Computed values

CoFePtNi (space group P2/m); HSE (remark: another spin order may be lower); net moment 6.41 μB/formula unit
BaPbTeO6 (space group P312); HSE; net moment 0.00 μB/formula unit
MgAlF5 (space group Cm); HSE; net moment 0.00 μB/formula unit
CoPt (space group P4/nmm); r²SCAN; net moment 2.31 μB/formula unit
MnO (space group I-4m2); r2SCAN+U; net moment 0.00 μB/formula unit
Ti2NbPt3Al2Ge (space group Imm2); r²SCAN (remark: the magnetic order is undecided); net moment 0.79 μB/formula unit
Yb3BiN (space group Pm-3m); r²SCAN; net moment 0.00 μB/formula unit
Na2Au (space group I4/mcm); r²SCAN; net moment 0.00 μB/formula unit
CoMnSbO6 (space group C2); r2SCAN+U; net moment 0.00 μB/formula unit
Mg2Cd5FeSn4O16 (space group C2); r2SCAN+U (remark: the magnetic order is undecided); net moment 4.00 μB/formula unit
EuGa3(BO3)4 (space group C2); r²SCAN; net moment 6.0 μB/formula unit
Ba2CoF6 (space group I4/mmm); r²SCAN; net moment 0.00 μB/formula unit
BaMg2O3 (space group Immm); r2SCAN+rVV10; net moment 0.00 μB/formula unit
Hf2PS2 (space group P63/mmc); r2SCAN+rVV10; net moment 0.00 μB/formula unit
Nb12Sb4H (space group P-4m2); r²SCAN; net moment 0.00 μB/formula unit
MnInCr4Se8 (space group F-43m); r²SCAN; net moment 17.85 μB/formula unit
Na2GeS3 (space group Cmc21); r²SCAN; net moment 0.00 μB/formula unit
Ru5Co2MnNi2 (space group P4/mmm); GGA-PBEsol (remark: another spin order may be lower); net moment 6.25 μB/formula unit
Ba24AlV7O40 (space group I-4m2); r2SCAN+U (remark: the magnetic order is undecided); net moment 2.00 μB/formula unit
Ba7CaGe8O24 (space group P1); HSE; net moment 0.00 μB/formula unit
GeSb2S7 (space group P63cm); r2SCAN+rVV10; net moment 0.00 μB/formula unit
Rb2CrH4 (space group P4/mmm); r²SCAN; net moment 0.00 μB/formula unit
Hf3Zr5N2 (space group Ibam); r²SCAN; net moment 0.00 μB/formula unit
Ti5Tc2C4 (space group I4/mmm); r²SCAN; net moment 0.00 μB/formula unit